Simulation summary

* Zn₂SnSiP₄ (I-4, No. 82), element: Si: r²SCAN, harmonic root-mean-square displacement of Si along one axis at 298 K by r2SCAN 0.079 Å